Calculated properties

r2SCAN meta-GGA predicts that ScMoN₃ in No. 62 has a net magnetic moment per formula unit of 0.00 μB.

r2SCAN meta-GGA gives ZrTiN₂ in No. 123 a net magnetic moment per formula unit of 0.00 μB.

mBEEF gives RuFeO₃ in No. 38 (remark: not the ground state) a net magnetic moment per formula unit of 5.99 μB.

vdW-DF predicts that inverse Heusler Mn₂RuSi in No. 216 (remark: doubtful; other calculations of this phase find no net moment) has a net magnetic moment per formula unit of 2.01 μB.

r2SCAN meta-GGA predicts that Cr₂Si in No. 164 (remark: the magnetic order is undecided) has a net magnetic moment per formula unit of 2.00 μB.

r2SCAN meta-GGA predicts that CaB2 in P6/mmm has a net magnetic moment per formula unit of 0.00 μB.

GGA-PBE predicts that Zr₂Fe₃Sn in No. 166 has a net magnetic moment per formula unit of 4.28 μB.

r2SCAN meta-GGA predicts that Co2Ga2Ge in P-3m1 has a net magnetic moment per formula unit of 0.00 μB.